Simulation summary

| crystal | space group | case | observed | functional | result |
|---|---|---|---|---|---|
| Cu10Sn3 | - | - | - | DFT-r2SCAN | volume change relative to the constituent elements -8.57 %; formation enthalpy 2.46 kJ/mol; energy above competing phases 32 kJ/mol |
| AlGaSr3Ge2 | Imm2 | - | - | DFT-r2SCAN | energy above hull (E_hull) 0.0 meV per atom; cohesive energy Ec 3.45 eV atom⁻¹; D(EF) 0.26 per eV per atom; γ_bare 4.34 mJ/(mol K²); volumetric mass density 4.30 g cm⁻³ |
| HP-Bi2O3 | - | - | Bi2O3 (P21/c): standard entropy 151.5 J/(mol K) (298.15 K) | DFT-r2SCAN | vibrational entropy S_vib at T = 50 K 23.0 J/(mol K); vibrational entropy S_vib at T = 100 K 55.5 J/(mol K); vibrational entropy S_vib at T = 200 K 109.0 J/(mol K); vibrational entropy S_vib at T = 298 K 149.5 J/(mol K); vibrational entropy S_vib at T = 600 K 229.5 J/(mol K); vibrational entropy S_vib at T = 1000 K 291.5 J/(mol K) |
| Ga16Pt3Y4 | P4/mmm | - | - | DFT-r2SCAN | energy above hull (E_hull) 0.0 meV per atom; cohesive energy Ec 4.11 eV atom⁻¹; D(EF) 0.22 per eV per atom; γ_bare 11.7 mJ/(mol K²); volumetric mass density 8.15 g cm⁻³; formation energy with SOC -0.669 eV atom⁻¹ |
| NiLa2GeN | P21/m | - | - | DFT-r2SCAN | energy above hull (E_hull) 52 meV per atom; cohesive energy Ec 5.26 eV atom⁻¹; D(EF) 0.46 per eV per atom; γ_bare 5.40 mJ/(mol K²); volumetric mass density 6.72 g cm⁻³ |
| InAgTi | - | slab cut parallel to the (11-20) plane, about 9 Å thick, with Hg for the outermost Ag | - | PBEsol+DMFT | Sommerfeld constant 9.864 mJ/(mol K²) |
| Si | Ia-3 | at 4 GPa | Si (Fd-3m) at ambient pressure: heat capacity 20 J/(mol K) (at STP), standard entropy 18.83 J/(mol K) (298.15 K) | DFT-r2SCAN | lowest optical-branch frequency at the BZ center (negative for an imaginary mode) 172.3 cm⁻¹; heat capacity at constant pressure (300 K) 19.98 J/(mol K); S(298.15 K) 19.70 J/(mol K) |
| LaSb3 | Pm-3m | - | - | r²SCAN+rVV10 | energy above hull (E_hull) 109 meV per atom; cohesive energy Ec 3.83 eV atom⁻¹; D(EF) 0.56 per eV per atom; γ_bare 5.24 mJ/(mol K²); volumetric mass density 7.51 g cm⁻³; formation energy with SOC -0.675 eV atom⁻¹ |
| Al2InAg8 | P-1 | - | - | DFT-r2SCAN | energy above hull (E_hull) 56 meV per atom; cohesive energy Ec 2.97 eV atom⁻¹; D(EF) 0.25 per eV per atom; γ_bare 6.4 mJ/(mol K²); volumetric mass density 8.75 g cm⁻³ |
| Cu2KCs2Br6 | C2/m | - | - | r²SCAN+rVV10 | energy above hull (E_hull) 51 meV per atom; cohesive energy Ec 3.05 eV atom⁻¹; D(EF) 0.43 per eV per atom; γ_bare 11.2 mJ/(mol K²); volumetric mass density 3.86 g cm⁻³ |
| Ca3MgSn2 | Ibam | - | - | DFT-r2SCAN | heat capacity at constant volume (50 K) 57.6 J/(mol K); heat capacity at constant volume (100 K) 108.6 J/(mol K); heat capacity at constant volume (200 K) 136.8 J/(mol K); heat capacity at constant volume (298 K) 143.4 J/(mol K); heat capacity at constant volume (600 K) 148.2 J/(mol K); heat capacity at constant volume (1000 K) 149.4 J/(mol K) |
| Nb2HfCN2 | Immm | on the lattice of HfZr2CN2 | - | PBEsol+DMFT | Sommerfeld constant 4.698 mJ/(mol K²) |